r2SCAN meta-GGA gives Pt3AuZn6 (P21/m, no. 11) an E_f of -0.44 eV per atom.